DFT-HSE06 predicts that Li replacing Sr (LiSr) in NO3PSr2 (Pnma, no. 62) (site 4c at 0.16 0.25 0.58) (remark: further charges may be stable) has a transition level above valence band (0/-1) of 0.72 eV and a transition level below conduction band (0/-1) of 4.53 eV.
DD-RSH-CAM gives Se on In's site in InAsSe3 (Cmc21) (remark: further charges may be stable) a transition level above valence band (+1/-1) of 0.68 eV and a transition level below conduction band (+1/-1) of 0.57 eV.
DFT-HSE06 predicts that O vacancy in Ag2O3 (Fdd2) (site 16b at 0.02 0.33 0.12) has a transition level above valence band (+2/+1) of 0.72 eV and a transition level below conduction band (+2/+1) of 1.03 eV.
DD-RSH-CAM predicts that a missing O atom (VO) in monoclinic aluminum niobate (site 4i at 0.14 0 0.03) (remark: further charges may be stable) has a transition level above valence band (+2/+1) of 4.97 eV, a transition level below conduction band (+2/+1) of 1.68 eV, a transition level above valence band (+1/0) of 5.36 eV, a transition level below conduction band (+1/0) of 1.29 eV, a transition level above valence band (0/-1) of 5.69 eV and a transition level below conduction band (0/-1) of 0.96 eV.